Calculated properties

DFT-r2SCAN run on ScRh2Si (space group I4/mmm, #139) finished: energy above hull = 69 meV/atom, cohesive energy = 5.90 eV/atom, states at Fermi level = 0.27 per eV per atom, unenhanced Sommerfeld coefficient = 2.52 mJ/(mol K²), density = 8.08 g/cm³
DFT-r2SCAN run on VPt6Sb (space group P4/mmm, #123) finished: energy above hull = 72 meV/atom, cohesive energy = 5.50 eV/atom, states at Fermi level = 0.68 per eV per atom, unenhanced Sommerfeld coefficient = 12.88 mJ/(mol K²), density = 17.69 g/cm³, formation energy with spin-orbit coupling = -0.305 eV/atom
DFT-r2SCAN run on SrPdZn4 (space group Pmma) finished: energy above hull = 90 meV/atom, cohesive energy = 2.28 eV/atom, states at Fermi level = 0.42 per eV per atom, unenhanced Sommerfeld coefficient = 5.94 mJ/(mol K²), density = 6.40 g/cm³
PBEsol+DMFT run on WPd2Au (space group R-3m, #166) finished: electronic heat capacity coefficient γ = 7.380 mJ/(mol K²)
DFT-r2SCAN run on Sr2PtTiO6 (space group P21/c, #14) finished: vibrational entropy (50 K) = 14 J/(mol K), vibrational entropy (100 K) = 56 J/(mol K), vibrational entropy (200 K) = 145 J/(mol K), vibrational entropy (298 K) = 218 J/(mol K), vibrational entropy (600 K) = 371 J/(mol K), vibrational entropy (1000 K) = 493 J/(mol K)
DFT-r2SCAN run on Mg4Ni (space group I4/m, #87) finished: energy above hull = 21 meV/atom, cohesive energy = 2.35 eV/atom, states at Fermi level = 0.33 per eV per atom, unenhanced Sommerfeld coefficient = 3.85 mJ/(mol K²), density = 2.79 g/cm³
DFT-r2SCAN run on lithium disilicate (Li2Si2O5) (space group Ccc2, #37) finished: vibrational entropy (50 K) = 5.4 J/(mol K), vibrational entropy (100 K) = 22.5 J/(mol K), vibrational entropy (200 K) = 71.1 J/(mol K), vibrational entropy (298 K) = 119.7 J/(mol K), vibrational entropy (600 K) = 238.5 J/(mol K), vibrational entropy (1000 K) = 342.0 J/(mol K) [experimental value: standard entropy = 126 J/(mol K) (orthorhombic, 298 K)]
a learned potential, harmonic, on a structure that the potential relaxed and DFT didn't run on BaHf(BO3)2 (space group R-3) finished: ratio of the lowest phonon gap's upper edge to its lower (1 if there is no gap) by a learned potential = 1.06, zero-point energy by a learned potential = 93.5 meV per atom, vibrational entropy at 298 K by a learned potential = 193 J/(mol K)